Computed values

Within PBEsol+DMFT, TiRe₃S₄Se₄ in P3m1, No. 156 is found to have a linear specific heat coefficient γ of 26.00 mJ/(mol K²).
La₄MgPd₁₅ in P4/mmm, No. 123 was studied in r²SCAN, where its E_above_hull equals 12 meV/atom, its cohesive energy of the solid equals 4.69 eV/atom, its DOS(EF) equals 0.45 per eV per atom, its unenhanced Sommerfeld coefficient γ equals 21.4 mJ/(mol K²) and its density ρ equals 10.09 g/cm^3.
Within r2SCAN+rVV10, a-Ti-Si-Ta-O (cation ratio Ti:Si:Ta = 57:29:14) (remark: a learned potential made the glass) is found to have a vibrational entropy at 300 K of 2.04 k_B per atom and a zero-point energy (ZPE) of 83.0 meV/atom.
Dy2Pd2In in P4/mbm was studied in r²SCAN, where its E_above_hull equals 0.0 meV/atom, its DOS(EF) equals 0.50 per eV per atom, its unenhanced Sommerfeld coefficient γ equals 5.90 mJ/(mol K²) and its density ρ equals 9.99 g/cm^3.
Zr₂Pd₂Cu₂InAl in P4̄m2, No. 115 was studied in r²SCAN, where its E_above_hull equals 10 meV/atom, its cohesive energy of the solid equals 4.75 eV/atom, its DOS(EF) equals 0.37 per eV per atom, its unenhanced Sommerfeld coefficient γ equals 7.04 mJ/(mol K²) and its density ρ equals 8.38 g/cm^3.
Within GGA-PBEsol, TiZrB4 in P6/mmm is found to have a lowest Γ-point phonon frequency excluding acoustic modes (imaginary reported as negative) of 255.4 cm⁻¹, an average linear CTE at 300 K of 4.674 10⁻⁶/K, a linear thermal expansion coefficient perpendicular to the c axis at 300 K of 3.843 10⁻⁶/K, a linear thermal expansion coefficient parallel to the c axis at 300 K of 6.336 10⁻⁶/K, an average Grüneisen parameter at 300 K of 1.302 and a constant-pressure heat capacity at 300 K of 92.22 J/(mol K).
Within r2SCAN+rVV10, BiAuTe in P3m1 is found to have an E_above_hull of 43 meV/atom, a cohesive energy of the solid of 3.06 eV/atom, a DOS(EF) of 0.35 per eV per atom, an unenhanced Sommerfeld coefficient γ of 2.46 mJ/(mol K²), a density ρ of 11.03 g/cm^3 and a ΔHf (incl. SOC) of -0.082 eV/atom.
Within r²SCAN, MnPtCuGa in F-43m is found to have an E_above_hull of 54 meV/atom, a cohesive energy of the solid of 4.35 eV/atom, a DOS(EF) of 0.36 per eV per atom, an unenhanced Sommerfeld coefficient γ of 3.44 mJ/(mol K²), a density ρ of 11.38 g/cm^3 and a ΔHf (incl. SOC) of -0.426 eV/atom.
Within r²SCAN, VAu₂ in Immm, No. 71 is found to have an E_above_hull of 0.0 meV/atom, a cohesive energy of the solid of 4.01 eV/atom, a DOS(EF) of 0.44 per eV per atom, an unenhanced Sommerfeld coefficient γ of 3.09 mJ/(mol K²), a density ρ of 14.76 g/cm^3 and a ΔHf (incl. SOC) of -0.192 eV/atom.
Ba₂S₃ in I4₁md, No. 109 was studied in r2SCAN+rVV10, where its CV at 50 K equals 48.5 J/(mol K), its CV at 100 K equals 85.5 J/(mol K), its CV at 200 K equals 110.0 J/(mol K), its CV at 298 K equals 117.0 J/(mol K), its CV at 600 K equals 122.5 J/(mol K) and its CV at 1000 K equals 124.0 J/(mol K).
Within r²SCAN, Ag₂Al₂Se₃S in C2, No. 5 is found to have a vib. entropy (50 K) of 53.6 J/(mol K), a vib. entropy (100 K) of 120.0 J/(mol K), a vib. entropy (200 K) of 220.0 J/(mol K), a vib. entropy (298 K) of 290.4 J/(mol K), a vib. entropy (600 K) of 422.4 J/(mol K) and a vib. entropy (1000 K) of 523.2 J/(mol K).
Zr3Mn8Si in Cm was studied in r²SCAN, where its E_above_hull equals 166 meV/atom, its cohesive energy of the solid equals 4.08 eV/atom, its DOS(EF) equals 0.54 per eV per atom, its unenhanced Sommerfeld coefficient γ equals 15.2 mJ/(mol K²) and its density ρ equals 6.61 g/cm^3.
SrRh₆Ge₃Si in P6̄m2, No. 187 was studied in r²SCAN, where its E_above_hull equals 0.0 meV/atom, its cohesive energy of the solid equals 5.38 eV/atom, its DOS(EF) equals 0.39 per eV per atom, its unenhanced Sommerfeld coefficient γ equals 10.2 mJ/(mol K²) and its density ρ equals 9.30 g/cm^3.
Al2SeO6 in Pnnm was studied in r²SCAN, where its CV at 50 K equals 5.4 J/(mol K), its CV at 100 K equals 30.6 J/(mol K), its CV at 200 K equals 96.3 J/(mol K), its CV at 298 K equals 143.1 J/(mol K), its CV at 600 K equals 198.0 J/(mol K) and its CV at 1000 K equals 214.2 J/(mol K).
MgBe3O4 in Cm was studied in PET-OMAD-S (machine-learned potential), where its average linear CTE at 300 K equals 6.170 10⁻⁶/K, its average Grüneisen parameter at 300 K equals 1.048, its constant-pressure heat capacity at 300 K equals 121.28 J/(mol K) and its absolute entropy at 298.15 K equals 80.88 J/(mol K).
Within r²SCAN, La2ZnIn3 in Pmm2 is found to have an E_above_hull of 29 meV/atom, a cohesive energy of the solid of 3.36 eV/atom, a DOS(EF) of 0.59 per eV per atom, an unenhanced Sommerfeld coefficient γ of 8.40 mJ/(mol K²) and a density ρ of 6.99 g/cm^3.
Sc₄NiAl₁₂ in Im3̄m, No. 229 was studied in r²SCAN, where its E_above_hull equals 27 meV/atom, its cohesive energy of the solid equals 4.25 eV/atom, its DOS(EF) equals 0.29 per eV per atom, its unenhanced Sommerfeld coefficient γ equals 11.7 mJ/(mol K²) and its density ρ equals 3.27 g/cm^3.
Within r²SCAN, NbAuAl₂ in P4/mmm, No. 123 is found to have an E_above_hull of 38 meV/atom, a cohesive energy of the solid of 4.71 eV/atom, a DOS(EF) of 0.30 per eV per atom, an unenhanced Sommerfeld coefficient γ of 2.80 mJ/(mol K²), a density ρ of 8.87 g/cm^3 and a ΔHf (incl. SOC) of -0.474 eV/atom.
GaSiO₃ in P3̄1m, No. 162 was studied in r2SCAN, harmonic, where its ratio of the frequencies just above and just below the lowest phonon gap in r2SCAN (1 for a gapless spectrum) equals 1, its vibrational zero-point energy at the r²SCAN level equals 91.0 meV/atom and its vibrational entropy S_vib at 298 K (r2SCAN) equals 63.5 J/(mol K).
Within r²SCAN, BaNiRuP2 in I-4m2 is found to have an E_above_hull of 37 meV/atom, a cohesive energy of the solid of 4.90 eV/atom, a DOS(EF) of 0.62 per eV per atom, an unenhanced Sommerfeld coefficient γ of 7.35 mJ/(mol K²) and a density ρ of 6.26 g/cm^3.
Gd2Ni2Al in Immm was studied in PBEsol+DMFT at 600 K with a fixed double counting, where its smaller of the magnetic-ion shares of the valence and conduction band edge states in DMFT, taken as 0 when no gap exists or a wide band sets it equals 0.00 % and its electronic heat capacity coefficient by DMFT equals 8.70 mJ/(mol K²).
GdCoSi3 in I4mm was studied in r²SCAN, where its E_above_hull equals 0.0 meV/atom, its cohesive energy of the solid equals 5.16 eV/atom, its DOS(EF) equals 0.30 per eV per atom, its unenhanced Sommerfeld coefficient γ equals 3.50 mJ/(mol K²) and its density ρ equals 6.39 g/cm^3.
Within PBEsol+DMFT, the (112̄0) Ti₂Co₃Al₂ surface in R3m, No. 160 (thickness t = 4.1 Å) is found to have a linear specific heat coefficient γ of 101.78 mJ/(mol K²).
inverse Heusler Fe₂NiGa was studied in r²SCAN, where its E_above_hull equals 28 meV/atom, its cohesive energy of the solid equals 4.39 eV/atom, its DOS(EF) equals 0.41 per eV per atom, its unenhanced Sommerfeld coefficient γ equals 3.88 mJ/(mol K²) and its density ρ equals 8.52 g/cm^3.